Simulation summary

DFT (PBEsol) run on PbCs2ClF3 in I4mm, tetragonal finished: magnetic moment = 0.00 μB per formula unit
r2SCAN meta-GGA run on Pt3Ni2 in P-1, triclinic finished: magnetic moment = 0.00 μB per formula unit
r2SCAN+rVV10 run on AuYSe2 in R-3m, rhombohedral finished: magnetic moment = 0.00 μB per formula unit
r2SCAN meta-GGA run on NiPt5 in P-62m, hexagonal finished: magnetic moment = 2.84 μB per formula unit
r2SCAN meta-GGA run on D022-Ga3Ti finished: magnetic moment = 0.00 μB per formula unit
DFT (PBE) run on CuCo in P-6m2, hexagonal finished: magnetic moment = 1.58 μB per formula unit
r2SCAN meta-GGA run on V2Sc2C3 in C2/m, monoclinic finished: magnetic moment = 0.00 μB per formula unit
r2SCAN+rVV10 run on InRuAs2 in Pmn21, orthorhombic finished: magnetic moment = 0.00 μB per formula unit
DFT (PBE) run on FeTaSi in Pnma, orthorhombic finished: magnetic moment = 0.00 μB per formula unit
r2SCAN+U+rVV10 run on MnNaO2 in P21/c, monoclinic finished: magnetic moment = 0.00 μB per formula unit
AM05 run on WMoRh2O10 in Pmm2, orthorhombic (remark: doubtful; another spin order may be lower) finished: magnetic moment = 0.71 μB per formula unit
r2SCAN+rVV10 run on Zn6Cd15Ag23S9 in P-4m2, tetragonal finished: magnetic moment = 0.00 μB per formula unit
r2SCAN meta-GGA run on Pt5Ru4Sb in Cmmm, orthorhombic finished: magnetic moment = 0.00 μB per formula unit
r2SCAN meta-GGA run on PbLi2SiS4 in I-42m, tetragonal finished: magnetic moment = 0.00 μB per formula unit
r2SCAN meta-GGA run on olivine-type Mn2SiSe4 finished: magnetic moment = 0.00 μB per formula unit
rev-vdW-DF2 run on NiWO4 in P2/c (remark: in its own antiferromagnetic order) finished: magnetic moment = 0.00 μB per formula unit